Cs4CdAsP (R3m) / r2SCAN / unit cell volume (hexagonal axes, 21 atoms): 989.2 Å³
NbNi2Ir (Cmcm) / r2SCAN / unit cell volume: 208.6 Å³ / number of atoms in the cell: 16
EuYCo2O6 (Pmc21) / r2SCAN / unit cell volume: 208.6 Å³ / number of atoms in the cell: 20
CaTiOF4 (Cc) / PBEsol / unit cell volume: 393.1 Å³ / number of formula units Z: 4
RbPd2P2 (Cmcm) / r2SCAN / unit cell volume: 471.8 Å³ / number of atoms in the cell: 20 / volume per atom: 23.59 Å³
CrFe3Rh12 (P4/mmm) / r2SCAN / unit cell volume (16 atoms): 216.0 Å³ / volume per atom: 13.50 Å³
Ta2VCo6Ni3 (R3m) / r2SCAN (remark: doubtful) / unit cell volume (hexagonal axes): 416.9 Å³ / number of formula units Z: 3 / volume per atom: 11.58 Å³
Ba2YVO6 (Fm-3m) / PBE+U / unit cell volume: 577.2 Å³ / number of atoms in the cell: 40 / volume per atom: 14.43 Å³
K2ThPuTe4 (P2/m) / r²SCAN+rVV10 / unit cell volume (8 atoms): 293.8 Å³
PdZrO3 (P-1) / r2SCAN / unit cell volume: 972.8 Å³ / number of formula units Z: 16
Na4SrCS (P-6m2) / MACE-MPA-0 (machine-learned potential) (remark: doubtful: it relaxed to a cell whose proportions differ from the given one's by over 8%) / unit cell volume (Z = 1): 172.2 Å³ / volume per atom: 24.60 Å³
SrRhGe3 (I4mm) / PBEsol / unit cell volume: 197.3 Å³ / number of formula units Z: 2